Computed values

When Y4P3Te (P63/mmc) is calculated with r2SCAN meta-GGA, the intensity reflection coefficient at 450 nm is 36 %, the intensity reflection coefficient at 550 nm is 31 %, the intensity reflection coefficient at 633 nm is 30 % and the intensity reflection coefficient at 650 nm is 29 %.